DFT results

[r2SCAN] strontium nitride fluoride in No. 166: mean Bader basin volume (Sr) = 18.6 Å³, mean Bader basin volume (N) = 21.1 Å³, mean Bader basin volume (F) = 17.1 Å³
[r²SCAN with HSE06 band edges] interface between AuAl2 and ZnO(0001) (remark: this method failed its lab check): electron barrier = -1.01 eV, hole barrier = 3.51 eV
[r2SCAN] RhMo2Ta3 in No. 65: mean interband ε2 from 800 to 2500 nm = 45
[r2SCAN] Pt2PdSrGe2 in No. 164: volume = 19.3 Å³ per atom
[r²SCANh] SnHf4S6Se4 in No. 156, under 0.5 GPa pressure: computed smallest direct gap = 2.168 eV
[r2SCAN] Pd2Mg4La in No. 136: resistivity times mean free path along worst axis = 20.6 ×10⁻¹⁶ Ω m²
[r2SCAN] Ta2NiAl3 in P63/mmc: mean energy of a set of vacancies = 2.86 eV
[vdW-DF-cx] GaNi2PtSc4 in No. 166: volume = 16.7 Å³ per atom
[r2SCAN] Zn4Li13N7 in No. 160: density = 3.09 g/cm³, energy above competing phases = 9 meV/atom, cohesive energy = 2.96 eV/atom
[r²SCAN+D3(BJ)-ATM] TiZr3N4O2 in No. 38: static dielectric constant = 17.3
[r²SCAN+U shifted to the HSE06 gap] triplite-type Co2PO4F: onset of direct absorption at 1 per μm = 4.99 eV, computed onset above band gap = 0.09 eV, onset of direct absorption at 10 per μm = 6.20 eV, direct absorption at 589 nm = 0.00 per μm, efficiency of an ideal solar cell 0.5 μm thick by direct absorption = 0.0 %
[r2SCAN] NbFeCaSrO6 in No. 15: density = 5.10 g/cm³, energy above competing phases = 23 meV/atom, cohesive energy = 6.05 eV/atom
[r2SCAN] Ca6GeO8 in No. 225: bulk modulus = 116 GPa
[HSE06 + SOC] GaInSr2S5 in No. 36, conduction-band electrons: highest power factor over relaxation time (300 K) = 6.4 ×10¹⁰ W/(m K² s), highest power factor over relaxation time (600 K) = 18 ×10¹⁰ W/(m K² s), highest power factor over relaxation time (900 K) = 32 ×10¹⁰ W/(m K² s)
[r²SCAN+rVV10] YScAsTe in R3m: states at Fermi level with spin-orbit coupling = 0.53 per eV per atom
[r2SCAN] Pt5Pd2Nb in No. 139: elastic constant (C11) = 298 GPa, elastic constant (C12) = 215 GPa, elastic constant (C13) = 202 GPa, elastic constant (C33) = 302 GPa, elastic constant (C44) = 104 GPa, elastic constant (C66) = 107 GPa